Computed values

crystal, symmetry, method, bulk modulus K [GPa]
orthorhombic Sc7AsS5, Cmcm, r2SCAN, 102